We ran r²SCAN on SnIn2SiP4 (space group Fmm2) and found that its heat of formation is -0.15 eV atom⁻¹.

We ran r²SCAN on Al3GaAs3Sb (space group R3m) and found that its heat of formation is -0.47 eV atom⁻¹.

When ZrRa2Si2O8 (space group C2/m) is calculated with r²SCAN, the heat of formation is -3.28 eV atom⁻¹.

We ran HSE on Li5B3C11F2 (space group P3) and found that its heat of formation is -0.62 eV atom⁻¹.

We ran r²SCAN on Sc5BSe4 (space group I4/m) and found that its heat of formation is -1.63 eV atom⁻¹.

We ran r²SCAN on LaCoPO (space group P4/nmm) and found that its heat of formation is -2.09 eV atom⁻¹.

When Bi2STeH2 (space group P-3m1) is calculated with DFT-LDA, the heat of formation is 0.02 eV atom⁻¹.

We ran r²SCAN+rVV10 on NbMnS5 (space group P21/m) and found that its heat of formation is -0.89 eV atom⁻¹.

When Cu3Y3SiGe2 (space group P-62m) is calculated with r²SCAN, the heat of formation is -0.70 eV atom⁻¹.

When CdLiTeI (space group R3m) is calculated with r²SCAN+rVV10, the heat of formation is -0.89 eV atom⁻¹.

When Pd2BaSi (space group R-3m) is calculated with r²SCAN, the heat of formation is -0.71 eV atom⁻¹.

We ran DFT-LDA on MgCaSe2 (space group Cmcm) and found that its heat of formation is -1.61 eV atom⁻¹.

When Sn3MgN4 (space group Pm-3m) is calculated with r²SCAN, the heat of formation is 0.15 eV atom⁻¹.

We ran PET-OMat-S (machine-learned potential) on PdPt5 (space group P4/mmm) and found that its heat of formation is -0.02 eV atom⁻¹.

We ran GGA-PBEsol on Sr10N4SeS3 (space group P1) and found that its heat of formation is -1.25 eV atom⁻¹.

When Au3Co4YO12 (space group Im-3) is calculated with r²SCAN+U, the heat of formation is -1.20 eV atom⁻¹.

We ran optB88-vdW on WP (space group P63/mmc) (started as wurtzite) and found that its heat of formation is 0.30 eV atom⁻¹.

When Rb4PaU3Te8 (space group R-3m) is calculated with r²SCAN+rVV10, the heat of formation is -1.21 eV atom⁻¹.

We ran r²SCAN+U on Fe3Pu(BO3)4 (space group C2) and found that its heat of formation is -2.44 eV atom⁻¹.

When CrLiO3F (space group C2/m) is calculated with r²SCAN, the heat of formation is -2.12 eV atom⁻¹.

When Co3Si2 (space group P-3m1) is calculated with PET-OMat-S (machine-learned potential), the heat of formation is -0.42 eV atom⁻¹.

When Pb2BaLi (space group P21/m) is calculated with r²SCAN, the heat of formation is -0.59 eV atom⁻¹.

We ran r²SCAN+rVV10 on Nb3TeBr3Cl4 (space group P3m1) and found that its heat of formation is -1.33 eV atom⁻¹.

We ran r²SCAN on Ta2TiC3 (space group Immm) and found that its heat of formation is -0.90 eV atom⁻¹.

We ran r²SCAN on IrYSr2O6 (space group Fm-3m) and found that its heat of formation is -2.57 eV atom⁻¹.

We ran HSE06+D3 on Mo2Ag2O7 (space group P-1) and found that its heat of formation is -1.36 eV atom⁻¹.

When Hf3C2N (space group P-3m1) is calculated with DFT-LDA (remark: doubtful: it includes the strain energy of another functional's geometry), the heat of formation is -1.46 eV atom⁻¹.

We ran GGA-PBEsol on SnPb3O (space group Pm-3m) and found that its heat of formation is -0.34 eV atom⁻¹.

We ran r²SCAN+U on double perovskite IrCoLa2O6 and found that its heat of formation is -2.50 eV atom⁻¹.

When InZn5 (space group P4/mmm) is calculated with r²SCAN, the heat of formation is 0.09 eV atom⁻¹.

When Bi2OSe2 (space group Cmc21) is calculated with r²SCAN+rVV10, the heat of formation is -0.71 eV atom⁻¹.

When Tb3WO9B (space group P63) is calculated with r²SCAN, the heat of formation is -3.35 eV atom⁻¹.